Simulation summary

1. A15 Mo₃Ir: r2SCAN meta-GGA cell volume V 122.6 Å³, number of atoms in the cell 8
2. ZnSiN₂ (zinc silicon nitride) (space group R3m, #160): DFT (PBEsol) cell volume (hexagonal axes) 125.5 Å³, number of atoms in the cell 12
3. epsilon-Ti2N (space group P42/mnm): PET-MAD-S 1.6 (machine-learned potential) volume of the unit cell 73.75 Å³, number of atoms in the cell 6, volume per atom 12.29 Å³
4. CaCdC₂O₆ (space group R-3, #148): DFT (PBEsol) conventional cell volume (hexagonal axes) 353.3 Å³, number of formula units Z 3
5. Pt6Zn2N (space group Fm-3m): HISS cell volume (Z = 4) 510.9 Å³
6. ZnAsO₂Cl (space group P4mm, #99): r2SCAN+D4 conventional cell volume (Z = 1) 77.70 Å³
7. ordered InTe₀.₅Se₀.₅ (space group P3m1, #156): vdW-DF volume of the conventional unit cell 300.2 Å³, number of atoms in the cell 8
8. CrGe₃ (space group P6/mmm, #191): r2SCAN meta-GGA unit cell volume 156.5 Å³, number of formula units Z 2